Simulation summary

Compound; Space group; Method; Mean interband ε2 from 800 to 2500 nm
Mg2Ir2Sn; C2/c; DFT (r2SCAN); 31